Simulation summary

Q: What does r2SCAN give for Ni3Pt4Sb (space group I4/mmm)?
A: The number of electrons in occupied 5p states per Sb atom is 3.3 and the barycentre of the filled part of the Sb 5p band referenced to the Fermi energy is -5.71 eV.

Task: estimate the r²SCAN+rVV10 with HSE06 band edges result for the SnSe (010) [Cmcm]/hexagonal CdSe (10-10) interface.
Answer: valence band lineup (film measured from the substrate) 1.26 eV and conduction band lineup (film measured from the substrate) 0.292 eV